DFT results

According to DFT-r2SCAN, Ti2VS4 (C2/m) has a field gradient Vzz (Ti) of -3.21 ×10²¹ V/m², a field gradient's asymmetry (Ti) of 0.33, a quadrupole coupling size (Ti) of 19.2 MHz, a highest NQR line (Ti) of 4.07 MHz, a field gradient Vzz (V) of 1.02 ×10²¹ V/m² and a field gradient's asymmetry (V) of 0.81.

At the r²SCAN+U+rVV10 level, Co(H2SeO3)2Cl2·2H2O (P21/c) shows a field gradient Vzz (Cl) of 5.23 ×10²¹ V/m², a field gradient's asymmetry (Cl) of 0.76, a quadrupole coupling size (Cl) of 10.3 MHz and a highest NQR line (Cl) of 5.64 MHz.

According to DFT-r2SCAN, Ba2Cu3F12 (P-1) has a field gradient Vzz (Ba) of 2.89 ×10²¹ V/m², a field gradient's asymmetry (Ba) of 0.67, a quadrupole coupling size (Ba) of 16.5 MHz and a highest NQR line (Ba) of 8.85 MHz.

According to DFT-r2SCAN, TaFeNiIr (Pmmm) has a field gradient Vzz (Ni) of -0.81 ×10²¹ V/m², a field gradient's asymmetry (Ni) of 0.43, a quadrupole coupling size (Ni) of 3.16 MHz and a highest NQR line (Ni) of 1.62 MHz.

According to DFT-r2SCAN, Pd8ZnSb2 (Immm) has a field gradient Vzz (Zn) of -0.75 ×10²¹ V/m², a field gradient's asymmetry (Zn) of 0.84, a quadrupole coupling size (Zn) of 2.21 MHz, a highest NQR line (Zn) of 0.601 MHz, a field gradient Vzz (Sb) of -3.28 ×10²¹ V/m² and a field gradient's asymmetry (Sb) of 0.02.

At the DFT-r2SCAN level, Sr2Rh3PtGe4 (P-4m2) shows a field gradient Vzz (Sr) of 1.56 ×10²¹ V/m², a field gradient's asymmetry (Sr) of 0.02, a quadrupole coupling size (Sr) of 11.5 MHz and a highest NQR line (Sr) of 1.92 MHz.

At the r²SCAN+U+rVV10 level, MnI2·2H2O (C2/m) shows a field gradient Vzz (Mn) of -5.23 ×10²¹ V/m², a field gradient's asymmetry (Mn) of 0.04, a quadrupole coupling size (Mn) of 41.7 MHz, a highest NQR line (Mn) of 12.5 MHz, a field gradient Vzz (O) of -16.3 ×10²¹ V/m² and a field gradient's asymmetry (O) of 0.59.

At the r²SCAN+U level, CrSn2F11 (Iba2) shows a field gradient Vzz (Cr) of 4.78 ×10²¹ V/m², a field gradient's asymmetry (Cr) of 0.60, a quadrupole coupling size (Cr) of 17.3 MHz, a highest NQR line (Cr) of 9.18 MHz, a field gradient Vzz (Sn) of -14.5 ×10²¹ V/m² and a field gradient's asymmetry (Sn) of 0.35.

At the r²SCAN+U level, CuCr2O5 (C2/c) shows a field gradient Vzz (Cu) of -7.85 ×10²¹ V/m², a field gradient's asymmetry (Cu) of 0.50, a quadrupole coupling size (Cu) of 41.8 MHz, a highest NQR line (Cu) of 21.7 MHz, a field gradient Vzz (Cr) of -3.24 ×10²¹ V/m² and a field gradient's asymmetry (Cr) of 1.

At the DFT-r2SCAN level, HfCo6Al5 (Cmmm) shows a field gradient Vzz (Hf) of -0.57 ×10²¹ V/m², a field gradient's asymmetry (Hf) of 0.11, a quadrupole coupling size (Hf) of 46.6 MHz and a highest NQR line (Hf) of 9.97 MHz.

At the r²SCAN+U level, K3Sr2UO6 (C2/m) shows a field gradient Vzz (Sr) of 8.24 ×10²¹ V/m², a field gradient's asymmetry (Sr) of 0.03, a quadrupole coupling size (Sr) of 60.8 MHz and a highest NQR line (Sr) of 10.1 MHz.

According to DFT-r2SCAN, Ba2RhPtIn6 (Immm) has a field gradient Vzz (Ba) of 5.16 ×10²¹ V/m², a field gradient's asymmetry (Ba) of 0.19, a quadrupole coupling size (Ba) of 29.4 MHz, a highest NQR line (Ba) of 14.8 MHz, a field gradient Vzz (Rh) of -0.66 ×10²¹ V/m² and a field gradient's asymmetry (Rh) of 0.61.

At the r²SCAN+U level, CsFeCr2O8 (P-3) shows a field gradient Vzz (Cs) of 1.31 ×10²¹ V/m², a field gradient's asymmetry (Cs) of 0.00, a quadrupole coupling size (Cs) of 0.109 MHz, a highest NQR line (Cs) of 0.023 MHz, a field gradient Vzz (Fe) of -0.33 ×10²¹ V/m² and a field gradient's asymmetry (Fe) of 0.03.

At the r²SCAN+rVV10 level, Cs2MgCdBr6 (R-3m) shows a field gradient Vzz (Cd) of -0.59 ×10²¹ V/m² and a field gradient's asymmetry (Cd) of 0.00.

According to DFT-r2SCAN, La3YCu4 (P4/mmm) has a field gradient Vzz (Y) of 4.44 ×10²¹ V/m² and a field gradient's asymmetry (Y) of 0.00.

At the DFT-r2SCAN level, BaCoIrP2 (I-4m2) shows a field gradient Vzz (Ba) of -9.80 ×10²¹ V/m², a field gradient's asymmetry (Ba) of 0.00, a quadrupole coupling size (Ba) of 55.9 MHz, a highest NQR line (Ba) of 28.0 MHz, a field gradient Vzz (Co) of -3.95 ×10²¹ V/m² and a field gradient's asymmetry (Co) of 0.00.

At the DFT-r2SCAN level, SrCaGa2Sn2 (P63/mmc) shows a field gradient Vzz (Sn) of -9.79 ×10²¹ V/m² and a field gradient's asymmetry (Sn) of 0.00.

According to r²SCAN+U, trirutile cobalt(II) antimonate has a field gradient Vzz (Co) of -11.4 ×10²¹ V/m², a field gradient's asymmetry (Co) of 0.05, a quadrupole coupling size (Co) of 116 MHz, a highest NQR line (Co) of 24.8 MHz, a field gradient Vzz (Sb) of -4.03 ×10²¹ V/m² and a field gradient's asymmetry (Sb) of 0.42.

At the r²SCAN+rVV10 level, Cs2SnTe3 (P-1) shows a field gradient Vzz (Sn) of -11.0 ×10²¹ V/m² and a field gradient's asymmetry (Sn) of 0.92.

According to DFT-r2SCAN, Fe4CoNi (C2/m) has a field gradient Vzz (Co) of 0.97 ×10²¹ V/m², a field gradient's asymmetry (Co) of 0.12, a quadrupole coupling size (Co) of 9.86 MHz, a highest NQR line (Co) of 2.11 MHz, a field gradient Vzz (Ni) of 1.83 ×10²¹ V/m² and a field gradient's asymmetry (Ni) of 0.27.

At the r²SCAN+rVV10 level, KCuHg2Br6 (P1) shows a field gradient Vzz (K) of 0.78 ×10²¹ V/m², a field gradient's asymmetry (K) of 0.60, a quadrupole coupling size (K) of 1.13 MHz, a highest NQR line (K) of 0.600 MHz, a field gradient Vzz (Cu) of 2.37 ×10²¹ V/m² and a field gradient's asymmetry (Cu) of 0.90.

At the r²SCAN+rVV10 level, Na2Cd3Br8 (C2/m) shows a field gradient Vzz (Na) of 0.30 ×10²¹ V/m², a field gradient's asymmetry (Na) of 0.34, a quadrupole coupling size (Na) of 0.767 MHz and a highest NQR line (Na) of 0.391 MHz.

According to DFT-r2SCAN, Y5CuAg4 (P4/mmm) has a field gradient Vzz (Cu) of 0.54 ×10²¹ V/m², a field gradient's asymmetry (Cu) of 0.00, a quadrupole coupling size (Cu) of 2.89 MHz and a highest NQR line (Cu) of 1.45 MHz.

According to DFT-r2SCAN, calcium wolframate (I41/amd) has a field gradient Vzz (Ca) of 3.15 ×10²¹ V/m², a field gradient's asymmetry (Ca) of 0.00, a quadrupole coupling size (Ca) of 3.11 MHz, a highest NQR line (Ca) of 0.667 MHz, a field gradient Vzz (W) of -14.3 ×10²¹ V/m² and a field gradient's asymmetry (W) of 0.00.